compound	space group	case	functional	remark	result	experiment
SrBe3O4	P-62c	interstitial Sr	HSE	further charges may be stable	(+2/+1) charge transition level above the VBM 4.24 eV; (+2/+1) charge transition level below the CBM 1.49 eV; (+1/0) charge transition level above the VBM 5.19 eV; (+1/0) charge transition level below the CBM 0.54 eV	-
BaGa4O7	Pmn21	Ni on Ga's site, site 4b at 0.25 0.19 0.48	HSE	further charges may be stable	(+2/0) charge transition level above the VBM 0.39 eV; (+2/0) charge transition level below the CBM 4.19 eV; (0/-1) charge transition level above the VBM 2.35 eV; (0/-1) charge transition level below the CBM 2.23 eV	-
amorphous Ga0.4O0.6	-	F at an interstitial site, site-averaged	HSE	this method failed its lab check; a learned potential made the glass	(0/-1) charge transition level above the VBM 1.03 eV; (0/-1) charge transition level below the CBM 2.72 eV	-
tetradymite-type Bi2Te2Se	R-3m	interstitial Te	r2SCAN+rVV10 with HSE06 band edges	-	(+1/0) charge transition level above the VBM 0.43 eV; (+1/0) charge transition level below the CBM 0.27 eV	-
Ca5BaTe6	C2/m, #12	native Ca interstitial	r2SCAN+rVV10 with HSE06 band edges	further charges may be stable	(+2/+1) charge transition level above the VBM 2.12 eV; (+2/+1) charge transition level below the CBM 0.14 eV; (+1/0) charge transition level below the CBM 0.04 eV	-
Cu6TaNbSe8	F-43m	Pr on Cu's site	HSE	further charges may be stable; 4f levels left out	(+2/+1) charge transition level above the VBM 0.60 eV; (+2/+1) charge transition level below the CBM 1.70 eV; (+1/0) charge transition level above the VBM 1.61 eV; (+1/0) charge transition level below the CBM 0.69 eV	-
ZnGaInO4	P2/m, #10	Sn replacing Ga adjacent to an In-site vacancy, ordered alloy structure	PBE0	Sn_Ga–v_In(-1) can rearrange into a lower defect; Sn_Ga–v_In(-2) can rearrange into a lower defect; Sn_Ga–v_In can rearrange into a lower defect	(-1/-2) charge transition level above the VBM 1.59 eV	-
Al8SbAs7	F-43m	C on Sb's site	HSE	-	(0/-1) charge transition level above the VBM 0.08 eV; (0/-1) charge transition level below the CBM 1.61 eV	-
HfO2	Pca2_1, #29	Sc replacing Hf adjacent to Ta replacing Hf	HSE	-	(+1/0) charge transition level above the VBM 0.57 eV; (+1/0) charge transition level below the CBM 5.52 eV; (0/-1) charge transition level above the VBM 4.83 eV; (0/-1) charge transition level below the CBM 1.25 eV; (-1/-2) charge transition level above the VBM 5.37 eV; (-1/-2) charge transition level below the CBM 0.71 eV	-
α-Al2O3	R-3c, #167	Ca replacing Al adjacent to Cl replacing O	HSE	-	(+2/+1) charge transition level above the VBM 0.31 eV; (+2/+1) charge transition level below the CBM 7.80 eV; (+1/0) charge transition level above the VBM 0.84 eV; (+1/0) charge transition level below the CBM 7.27 eV	-
rhombohedral GaLaO3	-	N replacing O	r2SCAN with HSE06 band edges	-	(0/-1) charge transition level above the VBM 1.95 eV; (0/-1) charge transition level below the CBM 3.52 eV	-
cubic In2O3	-	F at an interstitial site adjacent to F at an interstitial site	r²SCAN	F_i–F_i(0) can rearrange into a lower defect; F_i–F_i can rearrange into a lower defect	(0/-1) charge transition level above the VBM 0.21 eV	-
sphalerite-type CdTe	-	Fe replacing Cd	r2SCAN+rVV10 with HSE06 band edges	-	(+1/0) charge transition level above the VBM 0.41 eV; (+1/0) charge transition level below the CBM 1.16 eV	CdTe (F-43m): defect level above the valence band = 0.13 eV (for Fe, donor (0/+), substitutional on cation site), defect level above the valence band = 0.6 eV (for Fe, donor, isolated impurity)
amorphous La2Si2O7	-	electrons trapped by the film itself, mean over sites	r²SCAN	the same calculation in HSE06 failed its lab check; a learned potential made the glass	(0/-1) charge transition level above the VBM 4.26 eV; (-1/-2) charge transition level above the VBM 4.36 eV; (0/-2) charge transition level above the VBM 4.31 eV	-
CuAu-ordered AlGaAs2	P-4m2, #115	C replacing As	HSE	-	(0/-1) charge transition level above the VBM 0.04 eV; (0/-1) charge transition level below the CBM 1.80 eV	-
Ti2Sm2O5S2	I4/mmm, #139	N replacing O, Wyckoff position 8g (0, 0.5, 0.1)	r2SCAN with HSE06 band edges	4f levels left out	(0/-1) charge transition level above the VBM 0.01 eV; (0/-1) charge transition level below the CBM 1.97 eV	-
GeSb4S7	P2_1/m, #11	Ga replacing Ge	r2SCAN+rVV10 with HSE06 band edges	further charges may be stable	(+1/-1) charge transition level above the VBM 0.96 eV; (+1/-1) charge transition level below the CBM 0.67 eV	-
TiBa4Sb4	P4_2/nmc, #137	Al replacing Ti	r2SCAN+rVV10 with HSE06 band edges	further charges may be stable	(0/-1) charge transition level above the VBM 0.12 eV; (0/-1) charge transition level below the CBM 0.96 eV	-
m-ZrO2	-	La replacing Zr adjacent to H at an interstitial site	PBE0	the host may rearrange around La_Zr–H_i(+2)	(+2/+1) charge transition level above the VBM 0.70 eV	-
LaPS4	I4_1/acd, #142	Ca replacing La, Wyck. 8a, frac. coords. 0 0.25 0.38	r2SCAN+rVV10 with HSE06 band edges	-	(0/-1) charge transition level above the VBM 0.81 eV; (0/-1) charge transition level below the CBM 2.72 eV	-
Na2HfSi2O7	P-1	Na vacancy, site 2i at 0.24 0.39 0.11	r2SCAN with HSE06 band edges	further charges may be stable	(0/-1) charge transition level above the VBM 1.39 eV; (0/-1) charge transition level below the CBM 5.09 eV	-
pyrochlore Y2Ge2O7	Fd-3m	N on O's site, site 48f at 0.42 0.12 0.12	r2SCAN with HSE06 band edges	further charges may be stable	(+3/0) charge transition level above the VBM 1.40 eV; (+3/0) charge transition level below the CBM 3.79 eV; (0/-1) charge transition level above the VBM 2.38 eV; (0/-1) charge transition level below the CBM 2.81 eV	-
CdZnTe2	I-42d	In on Cd's site	HSE	-	(+1/0) charge transition level above the VBM 1.86 eV; (+1/0) charge transition level below the CBM 0.01 eV	-
LaAlO3	Cmcm	interstitial H	r2SCAN with HSE06 band edges	-	(+1/-1) charge transition level above the VBM 3.96 eV; (+1/-1) charge transition level below the CBM 2.12 eV	-
CuAgS	Pnma, #62	Co replacing Cu	HSE	-	(+1/0) charge transition level above the VBM 0.21 eV; (+1/0) charge transition level below the CBM 1.01 eV	-
beta-Si3N4	P6_3/m, #176	Ag replacing Si	r2SCAN with HSE06 band edges	-	(+1/0) charge transition level above the VBM 0.42 eV; (+1/0) charge transition level below the CBM 5.35 eV; (0/-1) charge transition level above the VBM 1.30 eV; (0/-1) charge transition level below the CBM 4.46 eV; (-1/-2) charge transition level above the VBM 2.23 eV; (-1/-2) charge transition level below the CBM 3.54 eV	-
Zn3MgO4	Cm, #8	Al replacing Zn, Wyck. 2a, frac. coords. 0.75 0 0.41	r2SCAN with HSE06 band edges	further charges may be stable	(+1/0) charge transition level above the VBM 3.02 eV; (+1/0) charge transition level below the CBM 0.05 eV	-
MgSeO4	Cmcm, #63	C replacing O, Wyckoff position 8g (0.25, 0.47, 0.25)	HSE	-	(+2/+1) charge transition level above the VBM 1.98 eV; (+2/+1) charge transition level below the CBM 3.36 eV; (+1/0) charge transition level above the VBM 4.99 eV; (+1/0) charge transition level below the CBM 0.36 eV	-
CdKSb	P4/nmm, #129	K-site vacancy	r2SCAN+rVV10 with HSE06 band edges	-	(0/-1) charge transition level above the VBM 0.03 eV; (0/-1) charge transition level below the CBM 0.34 eV	-
ZnSr2O3	Pnma, #62	H at an interstitial site	r2SCAN with HSE06 band edges	-	(+1/-1) charge transition level above the VBM 3.37 eV; (+1/-1) charge transition level below the CBM 0.93 eV	-
VSr2N3	C2/c, #15	Si replacing N, 8f lattice site located at 0.22, 0.34, 0.37	HSE	-	(+3/+2) charge transition level above the VBM 0.87 eV; (+3/+2) charge transition level below the CBM 1.66 eV; (+2/+1) charge transition level above the VBM 1.06 eV; (+2/+1) charge transition level below the CBM 1.47 eV; (+1/-1) charge transition level above the VBM 1.86 eV; (+1/-1) charge transition level below the CBM 0.68 eV	-
YBiSe3	P21/m	interstitial H	DD-RSH-CAM	-	(+1/-1) charge transition level above the VBM 1.54 eV; (+1/-1) charge transition level below the CBM 0.51 eV	-